With r2SCAN+rVV10, we obtain for rhombohedral Co₂NbTe₆ [R3m] a D_calc of 7.25 g/cm3, a ΔE vs. competing phases of 87 meV per atom, a cohesive energy of the solid of 3.75 eV per atom and a DOS at EF of 0.54 per eV per atom.